First-principles data

Task: estimate the r2SCAN meta-GGA result for tetragonal SnPtO4 (space group I41md) (remark: signs depend on the cell's orientation).
Answer: SHG coefficient d33 43.1 pm/V and SHG coefficient d31 27.8 pm/V

Task: estimate the r2SCAN meta-GGA result for orthorhombic AlBi3O6 (space group Cmc21) (remark: signs depend on the cell's orientation).
Answer: SHG coefficient d32 5.89 pm/V, SHG coefficient d31 4.74 pm/V and SHG coefficient d33 -2.84 pm/V

Q: What does r2SCAN meta-GGA give for tetragonal AlInP2 (space group P-4m2) (remark: signs depend on the cell's orientation)?
A: The SHG coefficient d31 is -31.8 pm/V.

Q: What does r2SCAN meta-GGA give for Na(H3PO4)(HSO4) (space group P21) (remark: signs depend on the cell's orientation)?
A: The SHG coefficient d16 is -0.54 pm/V, the SHG coefficient d22 is -0.34 pm/V, the SHG coefficient d23 is -0.15 pm/V and the SHG coefficient d14 is 0.07 pm/V.

Task: estimate the r2SCAN meta-GGA result for orthorhombic CdCu2SiSe4 (space group Pmn21) (remark: signs depend on the cell's orientation).
Answer: SHG coefficient d33 -31.9 pm/V, SHG coefficient d32 9.77 pm/V and SHG coefficient d31 9.73 pm/V

Task: estimate the r2SCAN meta-GGA result for orthorhombic MgSr2As2 (space group Cmc21) (remark: signs depend on the cell's orientation).
Answer: SHG coefficient d32 -7.01 pm/V, SHG coefficient d33 -4.69 pm/V and SHG coefficient d31 0.09 pm/V

Task: estimate the r2SCAN meta-GGA result for triclinic In2TeS5 (space group P1) (remark: signs depend on the cell's orientation).
Answer: SHG coefficient d13 -14.8 pm/V, SHG coefficient d33 11.5 pm/V, SHG coefficient d31 -10.9 pm/V, SHG coefficient d32 -9.68 pm/V, SHG coefficient d11 -8.87 pm/V and SHG coefficient d12 -6.26 pm/V